Computed values

We ran DFT (PBE) on hexagonal CrTe (remark: not the ground state) and found that its unit cell volume is 88.62 Å³ and its number of formula units Z is 2.

When MgZn3Se3Te (Imm2) is calculated with PET-OMAD-S (machine-learned potential), the unit cell volume (32 atoms) is 791.4 Å³ and the volume per atom is 24.73 Å³.

When Al8V (I4/mmm) is calculated with DFT (PBEsol), the unit cell volume (Z = 2) is 280.7 Å³.

When InSb (Cmcm) is calculated with DFT (PBE), the unit cell volume is 704.2 Å³ and the number of formula units Z is 12.

We ran DFT (r2SCAN) on ferroelectric orthorhombic O2Zr and found that its unit cell volume is 136.7 Å³, its number of atoms in the cell is 12 and its volume per atom is 11.39 Å³.

When CrPt (Pmma) is calculated with PET-OMat-S (machine-learned potential) (remark: not the ground state), the unit cell volume is 53.95 Å³, the number of formula units Z is 2 and the volume per atom is 13.49 Å³.

When Co6GeNi (P-6m2) is calculated with DFT (r2SCAN), the unit cell volume (Z = 1) is 88.00 Å³ and the volume per atom is 11.00 Å³.

We ran DFT (r2SCAN) on IrInSn (F-43m) and found that its unit cell volume (12 atoms) is 255.5 Å³.